| Compound | Space group | Functional | Result | measured |
|---|---|---|---|---|
| Gd4Mg3Co2 | P2/m | r²SCAN | shear modulus μ 23 GPa; modulus of elasticity 58 GPa | - |
| lithiated spinel lithium manganese dioxide | - | r2SCAN+U | shear modulus μ 72.6 GPa; modulus of elasticity 179 GPa; Poisson ratio 0.24; ρ_calc 4.22 g/cm³; bulk modulus under hydrostatic loading 101 GPa; universal anisotropy factor A_U 1.3 | LiMnO2 (orthorhombic, Pmmn): density 4.2 g/cm³ |
| AlBa3N3 | P63/m | r²SCAN | shear modulus μ 17 GPa; modulus of elasticity 44 GPa | - |
| MgSb2Se4 | C2/m | r2SCAN+rVV10 | shear modulus μ 9.3 GPa; modulus of elasticity 24.1 GPa; Poisson ratio 0.30; ρ_calc 4.88 g/cm³; bulk modulus under hydrostatic loading 12.6 GPa; universal anisotropy factor A_U 13 | - |